Simulation summary

r²SCAN+U predicts that Ni2FePaO6 (R3) has an abs(m_spin) on Ni (SOC) of 1.65 μB, an abs(m_spin) on Fe (SOC) of 3.99 μB and a total ms (with SOC) of 4.99 μB per formula unit.
r²SCAN+rVV10 gives Rb3YPu2S6 (C2/m) an abs(m_spin) on Pu (SOC) of 4.55 μB.
r²SCAN+rVV10 gives K2CeYTe4 (P2/m) an abs(m_spin) on Ce (SOC) of 1.03 μB.
r²SCAN+U predicts that FeSc2SnO6 (P1) has an abs(m_spin) on Fe (SOC) of 3.42 μB.
r2SCAN gives Hf3Co4Ge2Si2 (Immm) an abs(m_spin) on Co (SOC) of 0.61 μB and a total ms (with SOC) of 2.02 μB per formula unit.
r²SCAN+U gives Sr2LaWO6 (C2/m) an abs(m_spin) on W (SOC) of 0.42 μB.
r²SCAN+U gives CeU2O7 (C2/m) an abs(m_spin) on U (SOC) of 0.76 μB.
r2SCAN predicts that Ba2Mn2NpN6 (R-3m) has an abs(m_spin) on Mn (SOC) of 1.42 μB and an abs(m_spin) on Np (SOC) of 1.72 μB.
r²SCAN+U predicts that Li2FeOsO6 (R3) has an abs(m_spin) on Fe (SOC) of 3.86 μB, an abs(m_spin) on Os (SOC) of 0.35 μB and a total ms (with SOC) of 4.04 μB per formula unit.
r2SCAN gives RhPt5 (P4/mmm) an abs(m_spin) on Rh (SOC) of 0.79 μB.
r2SCAN gives AgPdIrO6 (P-31c) an abs(m_spin) on Ir (SOC) of 0.63 μB and a total ms (with SOC) of 1.70 μB per formula unit.
r²SCAN+rVV10 predicts that Cs3NpPu3Te8 (R-3m) has an abs(m_spin) on Np (SOC) of 3.39 μB, an abs(m_spin) on Pu (SOC) of 4.73 μB and a total ms (with SOC) of 17.51 μB per formula unit.
r²SCAN+rVV10 gives Ba4Bi2N (I4/mmm) an abs(m_spin) on N (SOC) of 0.56 μB and a total ms (with SOC) of 0.58 μB per formula unit.
r²SCAN+rVV10 gives Cs2LiPuBr6 (P-3m1) an abs(m_spin) on Pu (SOC) of 4.61 μB.
r2SCAN predicts that NiCoPd2Te6 (R3) has an abs(m_spin) on Ni (SOC) of 0.62 μB, an abs(m_spin) on Co (SOC) of 1.09 μB and a total ms (with SOC) of 1.42 μB per formula unit.
r2SCAN predicts that Mn2Ni9Sb (P4/mmm) has an abs(m_spin) on Mn (SOC) of 3.56 μB and a total ms (with SOC) of 11.99 μB per formula unit.
r2SCAN predicts that TlFeTiS3 (P-1) has an abs(m_spin) on Fe (SOC) of 2.93 μB and an abs(m_spin) on Ti (SOC) of 0.41 μB.
r²SCAN+rVV10 predicts that EuSn2I6 (R-3m) has an abs(m_spin) on Eu (SOC) of 6.89 μB and a total ms (with SOC) of 6.97 μB per formula unit.
r2SCAN gives Be2Cm2GeO7 (P-421m) a Cm spin moment magnitude (with SOC) of 6.24 μB.
r2SCAN gives Mn5Pd10In4Sb (R-3m) an abs(m_spin) on Mn (SOC) of 4.22 μB and a total ms (with SOC) of 22.15 μB per formula unit.
r2SCAN gives Y3Mn2Sn7 (Cmmm) an abs(m_spin) on Mn (SOC) of 3.36 μB.
r2SCAN predicts that NpIr2B2C (I4/mmm) has an abs(m_spin) on Np (SOC) of 3.12 μB and a total ms (with SOC) of 3.26 μB per formula unit.
r2SCAN predicts that MgHf3Co4 (R-3m) has an abs(m_spin) on Hf (SOC) of 0.23 μB and a total ms (with SOC) of 2.19 μB per formula unit.
r²SCAN+rVV10 predicts that Tl3Ce2MnSe6 (C2/m) has an abs(m_spin) on Ce (SOC) of 0.60 μB and an abs(m_spin) on Mn (SOC) of 4.45 μB.